VRhIr in Cmcm was studied in r2SCAN meta-GGA, where its spectral reflectance R(λ) at 450 nm equals 69 %, its spectral reflectance R(λ) at 550 nm equals 71 %, its spectral reflectance R(λ) at 633 nm equals 69 % and its spectral reflectance R(λ) at 650 nm equals 68 %. Y3Mg11 in Immm was studied in r2SCAN meta-GGA, where its spectral reflectance R(λ) at 450 nm equals 60 %, its spectral reflectance R(λ) at 550 nm equals 61 %, its spectral reflectance R(λ) at 633 nm equals 59 % and its spectral reflectance R(λ) at 650 nm equals 58 %. Pu3SnC in Pm-3m was studied in r2SCAN meta-GGA, where its spectral reflectance R(λ) at 450 nm equals 47 %, its spectral reflectance R(λ) at 550 nm equals 47 %, its spectral reflectance R(λ) at 633 nm equals 48 % and its spectral reflectance R(λ) at 650 nm equals 48 %. Within r2SCAN meta-GGA, MgZrAu in P-62m is found to have a spectral reflectance R(λ) at 450 nm of 50 %, a spectral reflectance R(λ) at 550 nm of 56 %, a spectral reflectance R(λ) at 633 nm of 60 % and a spectral reflectance R(λ) at 650 nm of 61 %. Ca2AuZn in Amm2 was studied in r2SCAN meta-GGA, where its spectral reflectance R(λ) at 450 nm equals 52 %, its spectral reflectance R(λ) at 550 nm equals 65 %, its spectral reflectance R(λ) at 633 nm equals 74 % and its spectral reflectance R(λ) at 650 nm equals 74 %. Within r2SCAN meta-GGA, LaPd3B in P4mm is found to have a spectral reflectance R(λ) at 450 nm of 49 %, a spectral reflectance R(λ) at 550 nm of 49 %, a spectral reflectance R(λ) at 633 nm of 56 % and a spectral reflectance R(λ) at 650 nm of 56 %. Ru6ZnP4 in P-6m2 was studied in r2SCAN meta-GGA, where its spectral reflectance R(λ) at 450 nm equals 47 %, its spectral reflectance R(λ) at 550 nm equals 53 %, its spectral reflectance R(λ) at 633 nm equals 55 % and its spectral reflectance R(λ) at 650 nm equals 54 %. Within r2SCAN meta-GGA, Cu5Zn4 in I4/mmm is found to have a spectral reflectance R(λ) at 450 nm of 53 %, a spectral reflectance R(λ) at 550 nm of 54 %, a spectral reflectance R(λ) at 633 nm of 93 % and a spectral reflectance R(λ) at 650 nm of 94 %. Ta2V3Mo3 in Immm was studied in r2SCAN meta-GGA, where its spectral reflectance R(λ) at 450 nm equals 56 %, its spectral reflectance R(λ) at 550 nm equals 60 %, its spectral reflectance R(λ) at 633 nm equals 61 % and its spectral reflectance R(λ) at 650 nm equals 62 %. Within r2SCAN+rVV10, MoTe2 in Pmn2_1 is found to have a spectral reflectance R(λ) at 450 nm of 44 %, a spectral reflectance R(λ) at 550 nm of 42 %, a spectral reflectance R(λ) at 633 nm of 40 % and a spectral reflectance R(λ) at 650 nm of 40 %. Ba6S5F in C2/m was studied in r2SCAN+rVV10, where its spectral reflectance R(λ) at 450 nm equals 12 %, its spectral reflectance R(λ) at 550 nm equals 9 %, its spectral reflectance R(λ) at 633 nm equals 7 % and its spectral reflectance R(λ) at 650 nm equals 6 %. Within r2SCAN meta-GGA, LiCoGe in P4/nmm is found to have a spectral reflectance R(λ) at 450 nm of 42 %, a spectral reflectance R(λ) at 550 nm of 53 %, a spectral reflectance R(λ) at 633 nm of 56 % and a spectral reflectance R(λ) at 650 nm of 57 %. V2Rh5Ir in Amm2 was studied in r2SCAN meta-GGA, where its spectral reflectance R(λ) at 450 nm equals 73 %, its spectral reflectance R(λ) at 550 nm equals 73 %, its spectral reflectance R(λ) at 633 nm equals 71 % and its spectral reflectance R(λ) at 650 nm equals 70 %. Within r2SCAN meta-GGA, Y3HfIr4 in P4/mmm is found to have a spectral reflectance R(λ) at 450 nm of 36 %, a spectral reflectance R(λ) at 550 nm of 47 %, a spectral reflectance R(λ) at 633 nm of 59 % and a spectral reflectance R(λ) at 650 nm of 60 %. Within r2SCAN meta-GGA, Ti3AlC in Cmcm is found to have a spectral reflectance R(λ) at 450 nm of 45 %, a spectral reflectance R(λ) at 550 nm of 49 %, a spectral reflectance R(λ) at 633 nm of 50 % and a spectral reflectance R(λ) at 650 nm of 50 %. Within r2SCAN meta-GGA, Ca5ZnPb3 in P6_3/mcm is found to have a spectral reflectance R(λ) at 450 nm of 55 %, a spectral reflectance R(λ) at 550 nm of 54 %, a spectral reflectance R(λ) at 633 nm of 52 % and a spectral reflectance R(λ) at 650 nm of 52 %. Within r2SCAN meta-GGA, Zr3NiIr2Zn2Al in Amm2 is found to have a spectral reflectance R(λ) at 450 nm of 54 %, a spectral reflectance R(λ) at 550 nm of 57 %, a spectral reflectance R(λ) at 633 nm of 54 % and a spectral reflectance R(λ) at 650 nm of 53 %. Within r2SCAN meta-GGA, Sr2PtGa3Al4 in P-4m2 is found to have a spectral reflectance R(λ) at 450 nm of 57 %, a spectral reflectance R(λ) at 550 nm of 56 %, a spectral reflectance R(λ) at 633 nm of 53 % and a spectral reflectance R(λ) at 650 nm of 52 %. Within r2SCAN meta-GGA, Nb10Ga6C in P-31m is found to have a spectral reflectance R(λ) at 450 nm of 51 %, a spectral reflectance R(λ) at 550 nm of 55 %, a spectral reflectance R(λ) at 633 nm of 58 % and a spectral reflectance R(λ) at 650 nm of 58 %. Within r2SCAN meta-GGA, AgZnGa2 in P4/mmm is found to have a spectral reflectance R(λ) at 450 nm of 84 %, a spectral reflectance R(λ) at 550 nm of 81 %, a spectral reflectance R(λ) at 633 nm of 76 % and a spectral reflectance R(λ) at 650 nm of 77 %. HfRuSi in P-62m was studied in r2SCAN meta-GGA, where its spectral reflectance R(λ) at 450 nm equals 50 %, its spectral reflectance R(λ) at 550 nm equals 51 %, its spectral reflectance R(λ) at 633 nm equals 50 % and its spectral reflectance R(λ) at 650 nm equals 49 %. Sc3Pt2Au3 in P-62m was studied in r2SCAN meta-GGA, where its spectral reflectance R(λ) at 450 nm equals 46 %, its spectral reflectance R(λ) at 550 nm equals 52 %, its spectral reflectance R(λ) at 633 nm equals 54 % and its spectral reflectance R(λ) at 650 nm equals 54 %. Within r2SCAN meta-GGA, YAg3 in Pmmn is found to have a spectral reflectance R(λ) at 450 nm of 48 %, a spectral reflectance R(λ) at 550 nm of 60 %, a spectral reflectance R(λ) at 633 nm of 61 % and a spectral reflectance R(λ) at 650 nm of 61 %. Within r2SCAN meta-GGA, Y3Rh4Ge4 in Immm is found to have a spectral reflectance R(λ) at 450 nm of 42 %, a spectral reflectance R(λ) at 550 nm of 49 %, a spectral reflectance R(λ) at 633 nm of 56 % and a spectral reflectance R(λ) at 650 nm of 58 %. Sc2Ru3Si in P6_3/mmc was studied in r2SCAN meta-GGA, where its spectral reflectance R(λ) at 450 nm equals 59 %, its spectral reflectance R(λ) at 550 nm equals 60 %, its spectral reflectance R(λ) at 633 nm equals 59 % and its spectral reflectance R(λ) at 650 nm equals 59 %. Within r2SCAN meta-GGA, Zr3Rh2IrZn3 in P-62m is found to have a spectral reflectance R(λ) at 450 nm of 55 %, a spectral reflectance R(λ) at 550 nm of 50 %, a spectral reflectance R(λ) at 633 nm of 46 % and a spectral reflectance R(λ) at 650 nm of 47 %. V2Ru5As in Pbam was studied in r2SCAN meta-GGA, where its spectral reflectance R(λ) at 450 nm equals 66 %, its spectral reflectance R(λ) at 550 nm equals 65 %, its spectral reflectance R(λ) at 633 nm equals 65 % and its spectral reflectance R(λ) at 650 nm equals 65 %. Hg5Te4Se in R3m was studied in r2SCAN+rVV10, where its spectral reflectance R(λ) at 450 nm equals 32 %, its spectral reflectance R(λ) at 550 nm equals 38 %, its spectral reflectance R(λ) at 633 nm equals 40 % and its spectral reflectance R(λ) at 650 nm equals 40 %. Within r2SCAN meta-GGA, Ca2Ga3Al in Fmmm is found to have a spectral reflectance R(λ) at 450 nm of 38 %, a spectral reflectance R(λ) at 550 nm of 49 %, a spectral reflectance R(λ) at 633 nm of 57 % and a spectral reflectance R(λ) at 650 nm of 56 %. LuPu2O6 in Immm was studied in r2SCAN+U, where its spectral reflectance R(λ) at 450 nm equals 21 %, its spectral reflectance R(λ) at 550 nm equals 20 %, its spectral reflectance R(λ) at 633 nm equals 21 % and its spectral reflectance R(λ) at 650 nm equals 21 %. Within r2SCAN+rVV10, Ca2RhIn in Cm is found to have a spectral reflectance R(λ) at 450 nm of 45 %, a spectral reflectance R(λ) at 550 nm of 48 %, a spectral reflectance R(λ) at 633 nm of 51 % and a spectral reflectance R(λ) at 650 nm of 50 %. Within r2SCAN meta-GGA, V3AuN in Pm-3m is found to have a spectral reflectance R(λ) at 450 nm of 48 %, a spectral reflectance R(λ) at 550 nm of 56 %, a spectral reflectance R(λ) at 633 nm of 55 % and a spectral reflectance R(λ) at 650 nm of 54 %.